Calculated properties

Compound & Space group & Case & lab value & Method & Remark & Result \\
\hline
NaNiMnO4 & P2_1/m & double counting: following, kelvin: 600 & - & PBEsol+DMFT at 600 K, paramagnetic & - & calculated energy gap of the paramagnetic state from dynamical mean-field theory 0.0 eV; maximum persistent local magnetic moment along one axis in the paramagnetic state (DMFT) 2.9 Bohr magnetons; maximum root-mean-square z component of the instantaneous local moment in DMFT 3.10 Bohr magnetons \\
YCdInSn & Pmmm & - & - & r²SCAN & - & energy width of the hyperbolic regime 0.00 eV; C* value in CIELAB colour space 2; CIELAB lightness 85; CIE a* 2; color coordinate b* 1; lowest plasma energy Ep over electric-field directions 5.92 eV \\
LaLuO3 & Pnma & - & - & r²SCAN & - & direction-averaged phonon thermal conductivity of the isotopically pure crystal at 300 K from the Boltzmann transport equation with r2SCAN 2.82 W/mK; Γ_4ph/Γ_total of heat-carrying phonons at 300 K (r2SCAN, BTE) 18 % \\
UAlSi & I-4m2 & - & - & r²SCAN & the magnetic order is undecided & maximum local moment m_max 2.46 Bohr magnetons; magnetic polarization J 0.00 T; unsigned degree of spin polarisation at EF 5 %; energy change from FM to the most stable non-FM ordering -12 meV per magnetic atom \\
LiPdH2 & P4/mmm & - & - & r²SCAN & - & lowest principal resistivity ρ_min at 300 K (phonon scattering only) 5.09 μΩ·cm \\
CoNiSi2 & P4/mmm & - & - & GGA-PBEsol & - & electronic density of states near the Fermi level (within about 0.2 eV) 0.530 states/eV per atom; mean magnitude of the group velocity on the Fermi surface 4.116 10⁵ m/s; direction-averaged Drude plasma frequency 5.420 eV; intraband plasma energy for polarisation parallel to the basal plane 5.566 eV; intraband plasma energy for polarisation parallel to the c axis 5.114 eV; ρ0λ averaged over transport directions 8.883 10⁻¹⁶ Ω m² \\
MnIrO3 & R-3 & - & - & r2SCAN+U & - & crystallographic density Dx 8.86 g/cm3; formation energy with respect to competing phases 140 meV atom⁻¹; DOS at the Fermi level 0.44 per eV per atom \\
ZrMnFePt5 & P4/mmm & - & - & r²SCAN & - & maximum local moment m_max 4.11 Bohr magnetons; magnetic polarization J 0.12 T; unsigned degree of spin polarisation at EF 70 %; energy change from FM to the most stable non-FM ordering -79 meV per magnetic atom \\
TaW (102) & P4/nmm & - & - & GGA-PBE & - & work function Φ 4.74 eV \\
A-type La2O3 & - & - & - & GGA-PBEsol & doubtful & average electron effective mass 1.28 mₑ \\
BiAsSe3 & R3m & - & - & rev-vdW-DF2 & - & vacuum potential step across an isolated monolayer 0.06 eV \\
Ti4PtAl7 & Pmmm & neutral Al vacancy (site 3 of 5), 24-atom cell & - & GGA-PBE & - & mean outward NN displacement Δr around the defect -0.023 Å; greatest distance moved by any host atom 0.076 Å \\
Cs2TiBr6 & Fm-3m & - & - & GGA-PBE & - & volume per atom 37.8 Å3/atom \\
Ti2AlSi3 & Amm2 & - & - & phonons alone in PBEsol, at 300 K & - & electronic mean free path ℓ at T = 300 K 11.7 nm \\
BaSrI4 & Pm & - & - & r2SCAN+rVV10 & - & crystallographic density Dx 5.17 g/cm3; formation energy with respect to competing phases 8 meV atom⁻¹; cohesive energy (E_coh) 3.68 eV atom⁻¹ \\
La2Au2InSb & I-42d & - & - & GGA-PBE & - & formation enthalpy -0.87 eV atom⁻¹ \\
BiPaO4 & Pmmn & - & - & BEEF-vdW & - & net spin moment 0.00 μB/atom \\
LiGaS2 & P3121 & - & LiGaS2 (Pna21): band gap = 4.15 eV & HSE & - & calculated direct gap Eg^dir 3.80 eV \\
CsNaCoI4 & I-4 & - & - & r2SCAN+rVV10 & - & volume per atom 42.8 Å3/atom \\
NiBe9 & R3m & - & - & r²SCAN & - & crystallographic density Dx 2.78 g/cm3; formation energy with respect to competing phases 146 meV atom⁻¹; cohesive energy (E_coh) 3.89 eV atom⁻¹; DOS at the Fermi level 0.26 per eV per atom \\
Br2Cl3F3 & Cm & -1.2% uniaxial strain along [010] & - & PBE+D3(BJ) & - & E(ε) − E(0) 0.401 meV atom⁻¹; stress along the uniaxial loading direction (positive for tension) -0.173 GPa \\
Li2Ge3ON4 & Cm & gap: HSE06, wavelength: 589, thickness: 500 & - & r2SCAN with independent particles and HSE06's gap & - & variation of the optical absorption onset with polarisation 1.28 eV; α(589 nm) 0.00 per μm; theoretical maximum solar cell efficiency for a film 500 nm thick 1.7 %; IPA optical dielectric constant 4.26; Vd 29.7 \\
KZrAsS & R3m & - & - & HSE & - & calculated direct gap Eg^dir 1.66 eV; crystallographic density Dx 3.99 g/cm3 \\
Tl3OI & Pnma & - & - & r2SCAN+rVV10 & - & net spin moment 0.00 μB/atom \\
YCuSn & P6_3mc & - & - & phonons alone in r2SCAN, at 300 K & - & electronic mean free path ℓ at T = 300 K 33.5 nm \\
chalcopyrite LiInTe2 & I-42d & - & - & PET-OMAD-S (machine-learned potential) & - & formation enthalpy -0.58 eV atom⁻¹ \\
LiCrSnSe4 & P2/m & - & - & r2SCAN+rVV10 & - & largest principal effective mass of holes 5.26 mₑ; separation ΔE between the top valence band and the next lower band at the hole band edge 0.07 eV; smallest splitting between the lowest and next conduction bands near the conduction band minimum 0.97 eV; minimum splitting between the top two valence bands near the VBM 0.00 eV \\
tetragonal BaO2 & I4/mmm & +4.5% shear strain between [110] and [001] & - & GGA-PBEsol & - & lowest zone-center optical phonon frequency (negative if imaginary) 162.5 cm-1 \\
Nowotny–Juza LiMgAs & - & - & - & HSE & - & volume per atom 19.5 Å3/atom \\
K5Ag3F12 & R-3 & - & - & r²SCAN & - & crystallographic density Dx 3.74 g/cm3; formation energy with respect to competing phases 18 meV atom⁻¹; cohesive energy (E_coh) 3.34 eV atom⁻¹ \\
Sb3O3(BO3) & R3 & - & - & r2SCAN+rVV10 & - & calculated energy gap 3.58 eV \\
Pt & - & - & shear modulus = 62.2 GPa, Young's modulus = 173 GPa (fcc), C11 = 346.7 GPa (cubic, single crystal), C12 = 251 GPa (fcc) & r²SCAN & - & electronic density of states near the Fermi level (within about 0.2 eV) 1.736 states/eV per atom; mean magnitude of the group velocity on the Fermi surface 4.317 10⁵ m/s; VRH shear modulus G 54.10 GPa; VRH Young's modulus 152.2 GPa; elastic tensor component C11 332.7 GPa; elastic tensor component C12 243.0 GPa \\